(0001) YCsSe2 surface (space group R-3m) / DFT (r2SCAN) / surface energy 0.40 J/m²
(211) LiAsF6·H2O surface (space group Imma) / r²SCAN+rVV10 / surface energy 0.39 J/m²
(100) NiCaSiGe2 surface (space group I4mm), film thickness 6.3 Å / DFT (LDA) (remark: doubtful: it includes the strain energy of another functional's geometry) / surface energy 1.12 J/m²
(10-10) Zr5Sb3S surface (space group P63/mcm), top layer Sb, then Zr / DFT (r2SCAN) / surface energy 1.26 J/m²